{"compound": "CdPbS₂", "space_group": "R3̄m", "method": "r2SCAN shifted to the HSE06 gap", "calculated absorption threshold measured from the band-gap energy [eV]": 0.51, "direct optical absorption onset E_onset at 10 μm⁻¹ [eV]": 2.62, "direct optical absorption coefficient α at λ = 589 nm [per μm]": 1.1, "maximum theoretical PV efficiency for a 0.5-micrometer-thick absorber (direct absorption only) [%]": 16.5}
{"compound": "ClLaTe", "space_group": "Pnma", "method": "r2SCAN+rVV10 shifted to the HSE06 gap", "calculated absorption threshold measured from the band-gap energy [eV]": 0.84, "direct optical absorption onset E_onset at 10 μm⁻¹ [eV]": 2.80, "direct optical absorption coefficient α at λ = 589 nm [per μm]": 0.18, "maximum theoretical PV efficiency for a 0.5-micrometer-thick absorber (direct absorption only) [%]": 10.9}
{"compound": "AgNb₂O₆", "space_group": "P2₁/c", "method": "r2SCAN shifted to the HSE06 gap", "calculated absorption threshold measured from the band-gap energy [eV]": 0.02, "direct optical absorption onset E_onset at 10 μm⁻¹ [eV]": 1.96, "direct optical absorption coefficient α at λ = 589 nm [per μm]": 77, "maximum theoretical PV efficiency for a 0.5-micrometer-thick absorber (direct absorption only) [%]": 23.7}
{"compound": "BiCs₄Rb₂Sb", "space_group": "P6̄m2", "method": "r2SCAN+rVV10 shifted to the HSE06 gap", "calculated absorption threshold measured from the band-gap energy [eV]": 0.36, "direct optical absorption onset E_onset at 10 μm⁻¹ [eV]": 1.57, "direct optical absorption coefficient α at λ = 589 nm [per μm]": 29, "maximum theoretical PV efficiency for a 0.5-micrometer-thick absorber (direct absorption only) [%]": 11.6}
{"compound": "LiAc2IrO6", "space_group": "R-3", "method": "r2SCAN shifted to the HSE06 gap", "calculated absorption threshold measured from the band-gap energy [eV]": 0.07, "direct optical absorption onset E_onset at 10 μm⁻¹ [eV]": 1.36, "direct optical absorption coefficient α at λ = 589 nm [per μm]": 28, "maximum theoretical PV efficiency for a 0.5-micrometer-thick absorber (direct absorption only) [%]": 24.1}
{"compound": "FeGeOSe", "space_group": "Pca21", "method": "r2SCAN+rVV10 shifted to the HSE06 gap", "calculated absorption threshold measured from the band-gap energy [eV]": 0.21, "direct optical absorption onset E_onset at 10 μm⁻¹ [eV]": 2.06, "direct optical absorption coefficient α at λ = 589 nm [per μm]": 10, "maximum theoretical PV efficiency for a 0.5-micrometer-thick absorber (direct absorption only) [%]": 21.1}
{"compound": "BiCaLaTe", "space_group": "R3m", "method": "r2SCAN shifted to the HSE06 gap with spin–orbit coupling", "calculated absorption threshold measured from the band-gap energy [eV]": 0.81, "direct optical absorption onset E_onset at 10 μm⁻¹ [eV]": 1.52, "direct optical absorption coefficient α at λ = 589 nm [per μm]": 27, "maximum theoretical PV efficiency for a 0.5-micrometer-thick absorber (direct absorption only) [%]": 1.0}
{"compound": "IrO₁₂P₃Ta", "space_group": "P1", "method": "r2SCAN shifted to the HSE06 gap", "calculated absorption threshold measured from the band-gap energy [eV]": 0.02, "direct optical absorption onset E_onset at 10 μm⁻¹ [eV]": 1.92, "direct optical absorption coefficient α at λ = 589 nm [per μm]": 4.0, "maximum theoretical PV efficiency for a 0.5-micrometer-thick absorber (direct absorption only) [%]": 14.7}